r2SCAN run on CaCu₂P₂ (I4/mmm, No. 139) finished: resistivity times mean free path along worst axis = 33.8 ×10⁻¹⁶ Ω m²
LDA run on ordered In₀.₄Ga₀.₆P₀.₈Sb₀.₂ (R3m, No. 160) (remark: doubtful: it includes the strain energy of another functional's geometry) finished: formation energy = -0.2 eV per atom
rVV10 run on MnPt₅Zn₄ (P4/mmm, No. 123) finished: elastic constant C13 = 140.4 GPa, elastic constant C33 = 201.8 GPa, elastic constant C44 = 73.16 GPa, largest spin moment on one atom = 3.848 μB, magnetocrystalline anisotropy (positive for an easy axis) = 0.184 meV/atom, magnetocrystalline anisotropy per volume (positive for an easy axis) = 1.965 MJ/m³
PBEsol run on SrZn₂Sb₂ (P3̄m1, No. 164), +2.4% uniaxial strain along [1-100], other dimensions held finished: density of states within about 0.2 eV of the Fermi level = 0.054 states/eV per atom, energy relative to the unstrained cell = 4.089 meV/atom, uniaxial stress, positive in tension = 2.165 GPa
r2SCAN+rVV10 run on Rb₃YSc₂Se₆ (C2/m, No. 12) finished: energy above hull = 6 meV/atom, cohesive energy = 4.54 eV/atom, density = 4.47 g/cm³
r2SCAN run on Zr4BiSbP2 (P-6m2) finished: electrons per atom (filled shells, Zr 4d) = 3.2, band centre from the Fermi level (filled shells, Zr 4d) = -2.62 eV, electrons per atom (filled shells, Bi 6s) = 1.6, band centre from the Fermi level (filled shells, Bi 6s) = -11.12 eV, electrons per atom (filled shells, Bi 6p) = 3.6, band centre from the Fermi level (filled shells, Bi 6p) = -2.71 eV
r2SCAN+DMFT at 600 K with a fixed double counting, paramagnetic, with an assumed rate for phonons run on MnFeB₂ (Amm2, No. 38) finished: paramagnet's resistivity at 600 K by DMFT = 88 μΩ cm
r2SCAN run on Cs₄RuO₄ (C2/m, No. 12) finished: volume = 25 Å³ per atom
r2SCAN+rVV10 with HSE06 band edges run on P-3m1 HfSe2(0001) on P-3m1 CaMg2Bi2(0001) finished: valence offset (film less substrate) = -0.95 eV, conduction offset (film less substrate) = -0.52 eV
r2SCAN run on LiRuIn₂ (Fm3̄m, No. 225) finished: permittivity at 633 nm (ε1) = -6.0, permittivity at 633 nm (ε2) = 13
r2SCAN run on Y₂GeS (I4₁/amd, No. 141) finished: volume = 23 Å³ per atom
r2SCAN run on HfNiRhAl (F4̄3m, No. 216) finished: states at the Fermi level = 0.31 per eV per atom
HSE06 run on CsScS₂ (P6₃/mmc, No. 194), Lu-for-Sc substitution (LuSc), 1 in 8 finished: calculated widest gap near the Fermi level = 2.723 eV, calculated gap between filled and empty levels = 2.723 eV
r2SCAN+rVV10 run on Ti₁₆N₁₇ (I4/m, No. 87), (5 3 0) surface plane finished: work function = 3.0 eV
r2SCAN+U run on Sr₃V(BO₃)₃ (R3̄, No. 148), at 300 K finished: cubic forces at classical thermal displacements percent of harmonic = 13, four phonon percent of heat carrying phonons scattering = 5, tunnelling percent of conductivity = 21
r2SCAN+rVV10 run on LaSe2 (P21/c), at 300 K finished: lattice thermal conductivity within one 100 nm grain (a) = 1.9 W/(m K), lattice thermal conductivity within one 100 nm grain (b) = 2.1 W/(m K), lattice thermal conductivity within one 100 nm grain (c) = 1.8 W/(m K)
HLE17 run on GaAl4N5 (I4/m) (remark: doubtful) finished: hole mass (harmonic mean over directions) = 0.615 m_e
r2SCAN run on zinc-blende boron monophosphide, -2.4% uniaxial strain along [001], other dimensions held finished: lowest optical phonon at the zone centre (negative if imaginary) = 837.2 cm⁻¹
r2SCAN run on RuIrF₆ (R3̄, No. 148) finished: bulk over shear modulus = 1.96, longitudinal sound speed = 3.82 km/s, transverse sound speed = 2.11 km/s, mean sound speed = 2.35 km/s, Debye temperature = 304 K, minimum lattice thermal conductivity = 0.85 W/(m K)
r2SCAN+U run on Mg₃₀CoSnO₃₂ (P4/mmm, No. 123) finished: field gradient Vzz (Co) = -9.71 ×10²¹ V/m², field gradient's asymmetry (Co) = 0.98, quadrupole coupling size (Co) = 98.6 MHz, highest NQR line (Co) = 18.9 MHz, field gradient Vzz (Sn) = 0.14 ×10²¹ V/m², field gradient's asymmetry (Sn) = 0.17
r2SCAN run on NiPdIn₂ (P4/mmm, No. 123) finished: bulk modulus = 136 GPa
r2SCAN+rVV10 run on ZnSnAs₂ (zinc tin diarsenide) (P4̄m2, No. 115) finished: nearest neighbours (Zn–As) = 2.45 Å, nearest neighbours (Sn–As) = 2.62 Å
r2SCAN run on Zr2NiGe (P21/m) finished: reflectance (450 nm) = 43 %, reflectance (550 nm) = 43 %, reflectance (633 nm) = 49 %, reflectance (650 nm) = 49 %
r2SCAN run on YVMnGe₂ (I4̄m2, No. 119) finished: states at the Fermi level = 0.69 per eV per atom
r2SCAN+rVV10 run on La₆Sn₂AsSe₃ (C2/m, No. 12), 119Sn Mössbauer spectrum finished: isomer shift against CaSnO3 or SnO2 (Sn) = 2.01 mm/s, quadrupole splitting (Sn) = 0.05 mm/s
HSE06 with spin–orbit coupling run on CuHgInTe₃ (Cm, No. 8) finished: undoped Seebeck coefficient (best conducting, 300 K) = -465 μV/K, undoped Seebeck coefficient (best conducting, 600 K) = -234 μV/K, undoped Seebeck coefficient (best conducting, 900 K) = -163 μV/K, undoped Seebeck coefficient (second, 300 K) = -341 μV/K, undoped Seebeck coefficient (second, 600 K) = -176 μV/K, undoped Seebeck coefficient (second, 900 K) = -116 μV/K
r2SCAN with HSE06 band edges run on lapieite (CuNiSbS₃), Sn-for-Sb substitution (SnSb), in the growth that favours it most finished: formation energy with Fermi level at valence band top (charge 0) = 1.11 eV, formation energy with Fermi level at valence band top (charge -1) = 1.27 eV
r2SCAN run on TlPuO₂(CO₃) (P6₃/mmc, No. 194) finished: electron density of states mass = 14 m_e, effective density of conduction states at 300 K = 1.4e+21 per cm³, distance to the next conduction band of its spin = 0.00 eV, hole mass = 43 m_e, hole density of states mass = 28 m_e, effective density of valence states at 300 K = 3.6e+21 per cm³
PBEsol run on ordered Ba₀.₇₅Sr₀.₂₅NiO₂ (Imm2, No. 44), +1% uniaxial strain along [001], other dimensions held finished: calculated band gap = 0.3 eV
r2SCAN run on Hf₃Ge₂ on Ge(110) finished: interface energy = 1.20 J/m²
r2SCAN+U run on SrMgCo₂F₈ (P2/m, No. 10) finished: elastic constant (C46) = 13.9 GPa
r2SCAN run on AgCu₃Se₃ (R3̄, No. 148) finished: unscreened plasma energy of free electrons = 3.16 eV, least unscreened plasma energy over polarisations = 2.37 eV, lowest plasmon = 2.05 eV, width of clear window above plasmon = 0.00 eV, sunlight absorbed by an opaque piece = 55 %, daylight through a 10 nm film = 77 %